First-principles data

crystal & symmetry & case & functional & remark & result \\
\hline
Bi₆GeTe₁₀ & R3̄m, No. 166 & electrons & HSE06 with spin–orbit coupling & - & 300 K Seebeck coefficient when doped to 1e+18 carriers per cubic centimeter -94 μV/K; 300 K Seebeck coefficient when doped to 1e+19 carriers per cubic centimeter -130 μV/K; 300 K Seebeck coefficient when doped to 1e+20 carriers per cubic centimeter -55 μV/K \\
amorphous Zr81Y19 oxynitride with 36% N & - & - & r²SCAN & a learned potential made the glass & total dielectric constant (electronic + ionic) 28.032 \\
Ag₃ClF₂ & Pmmn, No. 59 & - & r²SCAN & - & electron mass parallel to the a-axis 0.33 m_0; electron effective mass along the b axis 0.39 m_0; electron effective mass along c 0.40 m_0 \\
CaLa5Se6 & C2/m & - & r²SCAN+rVV10 & - & Ca-3d N(EF) per eV per Ca atom 0.22; La-5d N(EF) per eV per La atom 0.82; La-4f N(EF) per eV per La atom 0.18; Se-4p N(EF) per eV per Se atom 0.056 \\